First-principles data

1. Nb3W2 [R-3m]: PBEsol volume of the conventional unit cell (hexagonal axes) 249.9 Å³, number of atoms in the cell 15
2. RbBaInAs2 [C2/m]: HSE06 volume of the conventional unit cell 689.8 Å³, number of formula units Z 4
3. YSc2AlN4 [R3m]: r²SCAN volume of the conventional unit cell (hexagonal axes, 24 atoms) 273.4 Å³
4. Ba6PtZn2 [P21/c]: r²SCAN volume of the conventional unit cell 827.1 Å³, number of atoms in the cell 18
5. Ba2NdTaO6 [C2/m]: r²SCAN volume of the conventional unit cell 317.6 Å³, number of formula units Z 2, volume per atom 15.88 Å³
6. LaAl [Cmcm]: r2SCAN+D3 volume of the conventional unit cell (16 atoms) 416.6 Å³
7. 3R-NbS2 [R3m]: BEEF-vdW volume of the conventional unit cell (hexagonal axes, 9 atoms) 189.2 Å³
8. Ag3S8 [R-3]: r²SCAN volume of the conventional unit cell (hexagonal axes, Z = 3) 684.1 Å³, volume per atom 20.73 Å³
9. monoclinic FeAsO4 [P21/c]: r²SCAN volume of the conventional unit cell (Z = 4) 301.0 Å³
10. HfNbZn6 [P4/mmm]: PET-OMat-S (machine-learned potential) volume of the conventional unit cell (Z = 1) 127.3 Å³
11. ZnPbTe2 [P-4m2]: LDA volume of the conventional unit cell 139.3 Å³, number of formula units Z 1, volume per atom 34.82 Å³
12. In3GaAl2N6 [Cm]: PET-OMAD-S (machine-learned potential) volume of the conventional unit cell 314.1 Å³, number of formula units Z 2
13. Y4ScRh5 [P4/mmm]: r²SCAN volume of the conventional unit cell (10 atoms) 192.4 Å³
14. FeCo2Ir2ZnGa2 [Imma]: PBEsol volume of the conventional unit cell (Z = 4) 398.2 Å³
15. In3P2Sb [P3m1]: SevenNet-0 (machine-learned potential) volume of the conventional unit cell (6 atoms) 177.6 Å³
16. CsCaBN2 [I-4m2]: PET-MAD-S 1.6 (machine-learned potential) volume of the conventional unit cell (10 atoms) 244.6 Å³, volume per atom 24.46 Å³
17. PbGe2 [I4_1/amd]: PET-MAD-S 1.6 (machine-learned potential) volume of the conventional unit cell 348.0 Å³, number of formula units Z 4, volume per atom 29.00 Å³
18. SnO [Pmn21]: PET-MAD-S 1.6+D3(BJ) (machine-learned potential) volume of the conventional unit cell 77.11 Å³, number of formula units Z 2
19. LaTaO4 [Pbcm]: r2SCAN+rVV10 volume of the conventional unit cell 329.3 Å³, number of atoms in the cell 24, volume per atom 13.72 Å³
20. BaInGe [Pnma]: r²SCAN (remark: doubtful) volume of the conventional unit cell (Z = 4) 363.7 Å³, volume per atom 30.31 Å³
21. HfFe5 [F-43m]: HSE06 volume of the conventional unit cell (Z = 4) 332.6 Å³
22. Cu2TlGaS4 [I-4]: MACE-MPA-0 (machine-learned potential) volume of the conventional unit cell (Z = 2) 334.8 Å³
23. KGeO6I [P312]: LAK volume of the conventional unit cell (9 atoms) 131.6 Å³
24. YScHfO5 [I4/mmm]: r²SCAN volume of the conventional unit cell (Z = 4) 483.8 Å³, volume per atom 15.12 Å³